First-principles data

Within PBEsol+DMFT, Na3LiRu4O8 [C2/m] is found to have a linear specific heat coefficient γ of 39.55 mJ/(mol K²). AgNiP [#187] was studied in PBEsol+DMFT, where its linear specific heat coefficient γ equals 6.168 mJ/(mol K²). AlMo$_{4}$ [#87] was studied in PBEsol+DMFT, where its linear specific heat coefficient γ equals 7.745 mJ/(mol K²). Ta$_{3}$NbSb$_{4}$O$_{4}$ [#1] was studied in PBEsol+DMFT, where its linear specific heat coefficient γ equals 11.98 mJ/(mol K²). MgCo$_{2}$In [#123] was studied in PBEsol+DMFT, where its linear specific heat coefficient γ equals 8.784 mJ/(mol K²). Within PBEsol+DMFT, the TaWMo$_{2}$(110) surface [#123] (d$_{slab}$ = 4.5 Å) is found to have a linear specific heat coefficient γ of 11.836 mJ/(mol K²). LiRhPdZn [F-43m] was studied in PBEsol+DMFT, where its linear specific heat coefficient γ equals 5.188 mJ/(mol K²). Fe$_{9}$ZnCd$_{2}$ [#65] was studied in PBEsol+DMFT, where its linear specific heat coefficient γ equals 158.4 mJ/(mol K²). ScNbFeSi2 [C2/m] was studied in PBEsol+DMFT, where its linear specific heat coefficient γ equals 11.240 mJ/(mol K²). Within PBEsol+DMFT, Y$_{8}$Ni$_{4}$AlGa$_{3}$ [#139] is found to have a linear specific heat coefficient γ of 27.55 mJ/(mol K²). Ti$_{2}$Co$_{3}$Ir$_{2}$Pt [#12] was studied in PBEsol+DMFT, where its linear specific heat coefficient γ equals 26.760 mJ/(mol K²). Ta$_{2}$V$_{4}$N$_{3}$ [#12] was studied in PBEsol+DMFT, where its linear specific heat coefficient γ equals 14.589 mJ/(mol K²). Within PBEsol+DMFT, Pt$_{8}$Ni$_{2}$ZnHg [#139] is found to have a linear specific heat coefficient γ of 65.65 mJ/(mol K²). HfNbAsP [#187] was studied in PBEsol+DMFT, where its linear specific heat coefficient γ equals 4.724 mJ/(mol K²). Within PBEsol+DMFT, HfNb$_{3}$Rh$_{12}$ [#229] is found to have a linear specific heat coefficient γ of 23.86 mJ/(mol K²). Within PBEsol+DMFT, Ru$_{3}$Co$_{2}$Rh$_{3}$ [#25] ([010]–[001] shear strain: +3%) is found to have a linear specific heat coefficient γ of 43.648 mJ/(mol K²). Within PBEsol+DMFT, molybdenum trisulfide (MoS3) [#74] is found to have a linear specific heat coefficient γ of 8.744 mJ/(mol K²). Within PBEsol+DMFT, Hf$_{5}$Mn$_{4}$Cu [#123] (-1.2% [110] uniaxial strain) is found to have a linear specific heat coefficient γ of 44.19 mJ/(mol K²). W$_{2}$Mn$_{4}$GeSi [#123] was studied in PBEsol+DMFT, where its linear specific heat coefficient γ equals 11.208 mJ/(mol K²). Within PBEsol+DMFT, CoPt$_{3}$ [#123] is found to have a linear specific heat coefficient γ of 57.56 mJ/(mol K²). VSnS$_{2}$Se$_{2}$ [#164] (+2% biaxial strain in (0001), no Poisson relaxation) was studied in PBEsol+DMFT, where its linear specific heat coefficient γ equals 33.960 mJ/(mol K²). Within PBEsol+DMFT, MgVBr$_{6}$ [#148] is found to have a linear specific heat coefficient γ of 71.952 mJ/(mol K²). Within PBEsol+DMFT, Y$_{2}$Co$_{2}$Ga [#15] is found to have a linear specific heat coefficient γ of 15.605 mJ/(mol K²). Within PBEsol+DMFT, Ta2V3Ni [R-3m] is found to have a linear specific heat coefficient γ of 18.438 mJ/(mol K²).